Pb2Cu2Cl7 (lead copper chloride) in C2/m, No. 12 by r2SCAN+rVV10 shifted to the HSE06 gap → calculated onset above band gap 0.08 eV, onset of direct absorption at 10 per μm 1.20 eV, efficiency of an ideal solar cell 0.5 μm thick by direct absorption 26.7 %
C9H18Cl2N6OS in P-1, No. 2 by r2SCAN+rVV10 shifted to the HSE06 gap → calculated onset above band gap 0.07 eV, onset of direct absorption at 10 per μm 3.45 eV, direct absorption at 589 nm 0.00 per μm, efficiency of an ideal solar cell 0.5 μm thick by direct absorption 1.5 %
Mg2InWO6 (magnesium indium tungsten oxide) in P1, No. 1 by r2SCAN+U shifted to the HSE06 gap → calculated onset above band gap 0.36 eV, onset of direct absorption at 10 per μm 4.12 eV, direct absorption at 589 nm 4.8 per μm, efficiency of an ideal solar cell 0.5 μm thick by direct absorption 16.9 %
MoTeSe in P-3m1 by r2SCAN+rVV10 shifted to the HSE06 gap → calculated onset above band gap 0.70 eV, onset of direct absorption at 10 per μm 1.80 eV, direct absorption at 589 nm 25 per μm, efficiency of an ideal solar cell 0.5 μm thick by direct absorption 14.0 %
SnPbPd2Sc2Li2 in P-4m2, No. 115 by r2SCAN shifted to the HSE06 gap + spin-orbit coupling → calculated onset above band gap 0.45 eV, onset of direct absorption at 10 per μm 1.12 eV, direct absorption at 589 nm 41 per μm, efficiency of an ideal solar cell 0.5 μm thick by direct absorption 12.2 %
CrIn2SbO8 in Cmmm, No. 65 by r2SCAN+U shifted to the HSE06 gap → calculated onset above band gap 0.51 eV, onset of direct absorption at 10 per μm 2.29 eV, direct absorption at 589 nm 0.54 per μm, efficiency of an ideal solar cell 0.5 μm thick by direct absorption 14.6 %
Rb2CdThSe4 (rubidium cadmium thorium selenide) in P2/m, No. 10 by r2SCAN+rVV10 shifted to the HSE06 gap → calculated onset above band gap 0.42 eV, onset of direct absorption at 10 per μm 3.25 eV, direct absorption at 589 nm 0.00 per μm, efficiency of an ideal solar cell 0.5 μm thick by direct absorption 6.7 %
KNpCl6 (potassium neptunium chloride) in P-31c, No. 163 by r2SCAN+rVV10 shifted to the HSE06 gap → calculated onset above band gap 0.25 eV, onset of direct absorption at 10 per μm 3.71 eV, direct absorption at 589 nm 0.00 per μm, efficiency of an ideal solar cell 0.5 μm thick by direct absorption 4.0 %
K2GaSbBr6 in R3 by r2SCAN shifted to the HSE06 gap + spin-orbit coupling → calculated onset above band gap 0.17 eV, onset of direct absorption at 10 per μm 2.09 eV, direct absorption at 589 nm 11 per μm, efficiency of an ideal solar cell 0.5 μm thick by direct absorption 28.0 %
RhPbH2F8 in C2/m, No. 12 by r2SCAN+rVV10 shifted to the HSE06 gap → calculated onset above band gap 0.02 eV, onset of direct absorption at 10 per μm 1.96 eV, direct absorption at 589 nm 9.0 per μm, efficiency of an ideal solar cell 0.5 μm thick by direct absorption 16.4 %
Cs2P2Se6 in Immm, No. 71 by r2SCAN+rVV10 shifted to the HSE06 gap → calculated onset above band gap 0.26 eV, onset of direct absorption at 10 per μm 2.53 eV, direct absorption at 589 nm 2.5 per μm, efficiency of an ideal solar cell 0.5 μm thick by direct absorption 20.4 %
ScAl3C3 (scandium aluminum carbide) in P63/mmc, No. 194 by r2SCAN shifted to the HSE06 gap → calculated onset above band gap 1.57 eV, onset of direct absorption at 10 per μm 2.59 eV, direct absorption at 589 nm 0.00 per μm, efficiency of an ideal solar cell 0.5 μm thick by direct absorption 3.3 %
Sr2PtRhO6 (strontium platinum rhodium oxide) in C2/m, No. 12 by r2SCAN shifted to the HSE06 gap → calculated onset above band gap 0.11 eV, onset of direct absorption at 10 per μm 1.87 eV, direct absorption at 589 nm 40 per μm, efficiency of an ideal solar cell 0.5 μm thick by direct absorption 30.3 %
Cs2RbNp3O12 (cesium rubidium neptunium oxide) in R-3m, No. 166 by r2SCAN shifted to the HSE06 gap + spin-orbit coupling → calculated onset above band gap 0.24 eV, onset of direct absorption at 10 per μm 3.13 eV, direct absorption at 589 nm 0.00 per μm, efficiency of an ideal solar cell 0.5 μm thick by direct absorption 10.4 %
AuInTe2 (gold indium telluride) in Pbcn, No. 60 by r2SCAN+rVV10 shifted to the HSE06 gap → calculated onset above band gap 0.16 eV, onset of direct absorption at 10 per μm 2.38 eV, direct absorption at 589 nm 5.2 per μm, efficiency of an ideal solar cell 0.5 μm thick by direct absorption 24.8 %
InNF in C2/m by r2SCAN+rVV10 shifted to the HSE06 gap → calculated onset above band gap 1.04 eV, onset of direct absorption at 10 per μm 3.43 eV, direct absorption at 589 nm 0.00 per μm, efficiency of an ideal solar cell 0.5 μm thick by direct absorption 1.6 %
AgCoF4 in P-1 by r2SCAN+U shifted to the HSE06 gap → calculated onset above band gap 0.02 eV, onset of direct absorption at 10 per μm 2.09 eV